| formula | symmetry | case | method | remark | result |
|---|---|---|---|---|---|
| La2In | Pnma | (010) surface, 11.1 Å film | HSEsol | - | E$_{vac}$ − E$_{F}$ 3.2 eV |
| AgAuPd$_{6}$ | P4/mmm | same cell size and shape as Pd$_{6}$AuCu | DFT-PBEsol | doubtful | electronic DOS in a window of about ±0.2 eV centered on the Fermi energy 0.997 states/eV per atom |
| IrSr$_{2}$Si$_{2}$ | C2/m | - | DFT-r2SCAN | - | interband contribution to ε$_{2}$ at 3 eV 9.3; interband contribution to ε$_{2}$ at 5 eV 6.5 |
| Ir$_{3}$Si$_{5}$ | P2$_{1}$/c | neutral silicon-site vacancy, Wyckoff position 4e at (0.35, 0.56, 0.51), Si-rich limit | DFT-r2SCAN | - | unrelaxed formation energy E$_{f}$ 3.13 eV; variation of the total magnetic moment 0.0 μB |
| Au$_{4}$Cu$_{3}$Mg$_{2}$ | C2/m | - | DFT-r2SCAN | - | electronic DOS at the Fermi energy 0.25 per eV per atom |
| SnRhTh (10$\bar{1}$0) | P$\bar{6}$2m | outermost layer a half-occupied layer of SnRhTh, subsurface Sn | DFT-r2SCAN | - | tensile surface stress τ averaged over in-plane directions 1.6 N/m |
| Pt$_{2}$LaSr$_{7}$ (510) | Cmmm | - | DFT-r2SCAN | - | specific surface energy 0.4 J/m^2 |
| CeOCl | P4/nmm | - | r²SCAN+U and HSE06 | - | strongest IR peak position 294 cm⁻¹; maximum IR mode intensity 1243 km/mol; total intensity of the IR-active modes 1901 km/mol; wavenumber of the highest-lying longitudinal polar phonon 541 cm⁻¹ |
| AuPtF$_{6}$ (100) | P$\bar{1}$ | outermost layer a half-occupied layer of AuF$_{2}$, subsurface F, from the bulk band edges | DFT-HSE06 | - | conduction band minimum below the vacuum level 6.9 eV |
| orthorhombic yttrium orthoaluminate (100)/wolframite indium niobate (110) heterojunction | - | - | r²SCAN+rVV10 with HSE06 band edges | - | VBO (YAlO$_{3}$ − InNbO$_{4}$) 0.00494 eV; CBO (YAlO$_{3}$ − InNbO$_{4}$) 2.49 eV |
| CuSn2Sb3 | Cc | - | r²SCAN+rVV10, harmonic | - | single-axis r.m.s. atomic displacement √⟨u²⟩ of Sn at T = 298 K (r2SCAN with van der Waals correction) 0.1171 Å |
| Pu$_{3}$NaRb$_{4}$O$_{8}$ | C2/m | - | r²SCAN+U | - | energy above hull (E$_{hull}$) 0.0 meV atom⁻¹; D$_{calc}$ 7.12 g/cc |
| C$_{2}$H$_{4}$Sb$_{4}$ | Cc | at a pressure of 1.5 GPa | rVV10 | without LO-TO splitting | highest-frequency Γ mode without LO–TO splitting 2937 cm⁻¹ |
| Cm ScAl3N4(010) [wurtzite (11-20)] on Immm CsS(011) | - | - | r²SCAN+rVV10 | - | W$_{sep}$ 0.61 J/m^2; minimum interfacial distance 2.62 Å; interface dipole Δ 1.40 eV |
| Al$_{2}$Ga$_{2}$Ca$_{2}$Sr | R$\bar{3}$m | - | DFT-r2SCAN | - | principal EFG component V$_{zz}$ at the Al site 1.09 ×10²¹ V/m²; asymmetry parameter η of the Al EFG tensor 0.00; unsigned quadrupole coupling constant (QCC) of Al 3.86 MHz; position of the highest-frequency peak in the aluminum NQR spectrum 1.16 MHz |
| DyTbTl$_{2}$Se$_{4}$ | P2/m | - | r²SCAN+rVV10 | - | E$_{f}$ -1.6 eV/atom |
| GaInBa | P$\bar{6}$m2 | - | DFT-r2SCAN | - | interband contribution to ε$_{2}$ at 0.5 eV 21; interband contribution to ε$_{2}$ at 0.75 eV 19; interband contribution to ε$_{2}$ at 1 eV 16; interband contribution to ε$_{2}$ at 1.25 eV 29; interband contribution to ε$_{2}$ at 1.5 eV 18; interband contribution to ε$_{2}$ at 2 eV 6.0 |
| W$_{2}$K$_{2}$O$_{7}$ | P2$_{1}$/c | - | r²SCANh | - | theoretical minimum direct band gap 4.32 eV; D$_{calc}$ 5.81 g/cc; energy relative to the most stable decomposition products -21 meV atom⁻¹ |
| AlYSr$_{2}$Te$_{5}$ | Cmc2$_{1}$ | yttrium on the strontium site, Wyckoff 4a (0, 0.12, 0.36), at the chemical potential limit that most favors the defect | r²SCAN+rVV10 with HSE06 band edges | further charges may be stable | formation energy at the VBM for charge state +1 -0.77 eV; formation energy at the VBM for charge state 0 0.97 eV |
| Y$_{2}$Cs$_{2}$Te$_{3}$Se | P3m1 | - | DFT-HSE06 | - | theoretical minimum direct band gap 2.64 eV; theoretical band gap including spin-orbit coupling 1.55 eV; theoretical SOC-corrected minimum direct gap 2.32 eV |
| CaSr$_{2}$BN$_{3}$ | P4/mmm | - | DFT-r2SCAN | - | single-axis rms displacement u$_{rms}$ (Sr, 0 K) 0.040 Å; single-axis rms displacement u$_{rms}$ (Ca, 0 K) 0.056 Å; single-axis rms displacement u$_{rms}$ (B, 0 K) 0.064 Å; single-axis rms displacement u$_{rms}$ (N, 0 K) 0.069 Å |
| SnAuZr$_{6}$ | Pm$\bar{3}$ | antimony atom occupying a tin lattice site, on 1 of 4 sublattice sites | DFT-HSE06 | - | electronic DOS in a window of about ±0.4 eV centered on the Fermi energy 0.605 states/eV per atom |
| ScBiS$_{3}$ | P2$_{1}$/m | nitrogen atom occupying a sulfur lattice site, at (0.52, 0.25, 0.36) on a 2e lattice site | DFT-HSE06 | - | E(+1/+2) - E$_{VBM}$ 0.01 eV; E$_{CBM}$ - E(+1/+2) 1.81 eV; E(−1/+1) - E$_{VBM}$ 0.46 eV; E$_{CBM}$ - E(−1/+1) 1.36 eV |
| Hg$_{2}$GeSe$_{4}$ | I$\bar{4}$ | calculated at 300 K | r²SCAN+rVV10 | - | median mean free path of heat-carrying phonons 60 nm; median speed of heat-carrying phonons 1.5 km/s; median τ of heat-carrying phonons 32 ps |
| Mn$_{2}$CsGeCl$_{8}$ | P$\bar{3}$ | - | DFT-HSE06 | - | theoretical bandgap energy 1.0 eV |
| (11-2)-oriented U2PdGa3 surface | Cm, #8 | - | DFT-r2SCAN | - | specific surface energy 1.2 J/m^2 |
| PtCaBa$_{2}$O$_{6}$ | Fm$\bar{3}$m | - | DFT-r2SCAN | - | μ$_{0M}$ 0.16 T; Fermi-level spin polarization -100 % |
| Cu2Ge0.267Sn0.733Te3 | Imm2 | random alloy | r²SCAN+rVV10 | - | E$_{f}$ -0.1 eV/atom |
| Fm-3m HfN(100) on P212121 BaSiO3(001) | - | - | r²SCAN+rVV10 with HSE06 band edges | this method failed a lab check: a barrier's change between two metals on one substrate | Schottky barrier Φ$_{n}$ 0.417 eV; Schottky barrier Φ$_{p}$ 6.04 eV |
| Ti6InSb | Pm-3 | - | DFT-r2SCAN | - | maximum atomic magnetic moment μ$_{max}$ 0.82 μB; μ$_{0M}$ 0.56 T; magnitude of the spin polarization at the Fermi level 4 %; E(lowest non-FM order) − E(FM) 10 meV per magnetic atom |
| PbPtS$_{2}$Se | C2/m | same cell size and shape as PtGeS$_{2}$Se | rVV10 | doubtful: a control may not isolate what it is meant to, or may not be quite as described | lowest ω$_{opt}$(Γ) (< 0 if imaginary) 22.08 cm⁻¹ |
| Al$_{2}$CO | R$\bar{3}$m | calculated at 300 K | DFT-r2SCAN | - | ω at 50% κ$_{ph}$ accumulation (100 nm grains) 228 cm⁻¹; ω at 90% κ$_{ph}$ accumulation (100 nm grains) 400 cm⁻¹ |